Simulation summary

When orthorhombic Mn8Ge [No. 63] is calculated with r2SCAN, the volume of the unit cell is 529.2 Å³ and the number of formula units Z is 4. When LiAu2Sb [Pmmn] is calculated with r2SCAN, the volume of the unit cell is 147.4 Å³ and the number of formula units Z is 2. We ran r2SCAN on tetragonal Pd9CrV2 [No. 123] and found that its volume of the unit cell is 175.9 Å³ and its number of atoms in the cell is 12. When BaZrAl4Ge4 [P2/m] is calculated with PET-OMAD-S (machine-learned potential), the volume of the unit cell is 212.0 Å³, the number of atoms in the cell is 10 and the volume per atom is 21.20 Å³. When Cu3TeF8 [C222] is calculated with LDA, the volume of the unit cell is 326.5 Å³, the number of atoms in the cell is 24 and the volume per atom is 13.61 Å³. We ran PET-MAD-S 1.6 (machine-learned potential) on NaBiSeTe [R3m] and found that its volume of the unit cell (hexagonal axes, Z = 3) is 360.3 Å³ and its volume per atom is 30.03 Å³. When pyrochlore Nb2Pb2O7 is calculated with PBEsol, the volume of the unit cell (Z = 8) is 1220 Å³. We ran MACE-MPA-0 (machine-learned potential) on rhombohedral PdRuGe2Si2 [No. 166] and found that its volume of the unit cell (hexagonal axes, 18 atoms) is 301.6 Å³. We ran PBEsol on orthorhombic FeMn5Ge2 [No. 38] and found that its volume of the unit cell is 183.4 Å³ and its number of atoms in the cell is 16. We ran PET-OMat-S (machine-learned potential) on monoclinic CoLaC [No. 14] and found that its volume of the unit cell (Z = 4) is 187.1 Å³ and its volume per atom is 15.59 Å³. We ran MACE-MPA-0+D3(BJ) (machine-learned potential) on CdMg4S2Se3 [R3m] and found that its volume of the unit cell (hexagonal axes) is 756.4 Å³, its number of formula units Z is 3 and its volume per atom is 25.21 Å³. We ran r2SCAN on triclinic KBS2O8 [No. 1] and found that its volume of the unit cell (12 atoms) is 152.5 Å³. We ran HISS on MgHg3S2Te2 [Amm2] and found that its volume of the unit cell is 468.3 Å³ and its number of formula units Z is 2. We ran MACE-MPA-0 (machine-learned potential) on hexagonal yttrium(III) oxide [No. 191] and found that its volume of the unit cell is 95.48 Å³, its number of atoms in the cell is 5 and its volume per atom is 19.10 Å³. When tetragonal Pd8Zr [No. 139] is calculated with PET-MAD-S 1.6 (machine-learned potential), the volume of the unit cell is 279.9 Å³ and the number of formula units Z is 2. We ran BLYP on orthorhombic titanium orthosilicate [No. 65] and found that its volume of the unit cell (12 atoms) is 116.0 Å³. We ran r2SCAN+D3(BJ) on hexagonal MoTaSe4 [No. 187] and found that its volume of the unit cell is 127.3 Å³ and its number of formula units Z is 1. We ran HSE06 on cubic PdNa2H6 [No. 225] and found that its volume of the unit cell (Z = 4) is 390.6 Å³. When SrTa2N3 [P63/mcm] is calculated with r2SCAN, the volume of the unit cell (24 atoms) is 290.9 Å³ and the volume per atom is 12.12 Å³. When monoclinic GaCuBr4 [No. 10] is calculated with PBE+D3(BJ), the volume of the unit cell (Z = 1) is 148.3 Å³. When MnNiCo2Pd12 [I4/mmm] is calculated with SevenNet-l3i5 (machine-learned potential), the volume of the unit cell (32 atoms) is 471.3 Å³. We ran GFN1-xTB (tight binding) on Al2Ga2SbAs3 [R3m] and found that its volume of the unit cell (hexagonal axes) is 573.3 Å³ and its number of formula units Z is 3. We ran LDA on monoclinic Sn3Ge4Si3 [No. 8] and found that its volume of the unit cell is 478.8 Å³ and its number of atoms in the cell is 20. We ran PBE on cubic WMgSrBaO6 [No. 216] and found that its volume of the unit cell is 530.4 Å³ and its number of atoms in the cell is 40.